r2SCAN gives N₃Ti₅V [Cmmm] a cell volume per atom of 12.0 Å³ per atom.
r2SCAN+rVV10 predicts that BiI₂O₂Y [P4mm] has a cell volume per atom of 24.0 Å³ per atom.
r2SCAN gives AgNSr₄ [P2₁/c] a cell volume per atom of 36.2 Å³ per atom.
r2SCAN+U predicts that Co₂F₈SrZn [P2/m] has a cell volume per atom of 13.2 Å³ per atom.